{"compound": "Ag4AuBi", "space_group": "Pmma", "method": "HSE", "theoretical E_gap with SO coupling [eV]": 0.00}
{"compound": "(110)-oriented Mg3IrAu2 surface", "space_group": "P4/mmm", "system": "11.0 Å film", "method": "HSE03", "theoretical band gap [eV]": 0.00}
{"compound": "FeNiGe", "space_group": "P-62m", "method": "HSE12", "theoretical band gap [eV]": 0.00}
{"compound": "Sc4Ni2PdCu", "space_group": "R-3m", "method": "r²SCAN", "ρλ along the worst axis [×10⁻¹⁶ Ω m²]": 10.9}